At the SevenNet-0 (machine-learned potential) level, alpha-Si3N4 (No. 159) shows a conventional cell volume (28 atoms) of 298.8 Å³.
According to r²SCAN+rVV10, alfredopetrovite (Al2(SeO3)3·6H2O) has a volume of the unit cell of 693.8 Å³, a number of atoms in the cell of 64 and a volume per atom of 10.84 Å³.
According to r2SCAN, Al2SrAs2 (No. 194) has a conventional cell volume (10 atoms) of 247.8 Å³.
According to PET-OMAD-S (machine-learned potential), SrP2 (I4/mmm) has a unit cell volume of 143.3 Å³, a number of formula units Z of 2 and a volume per atom of 23.89 Å³.
At the PBEsol level, Pb2Ir2O5 (P4/mmm) shows a cell volume V (9 atoms) of 123.4 Å³.
According to PBEsol, HfSiO4 (No. 3) has a volume of the conventional unit cell (18 atoms) of 296.2 Å³.
According to HISS, SnScBa2O6 (No. 123) has a cell volume of 141.2 Å³ and a number of formula units Z of 1.
According to HSE06+D3, AlHg2AgSe4 (No. 121) has a conventional cell volume (Z = 2) of 413.4 Å³.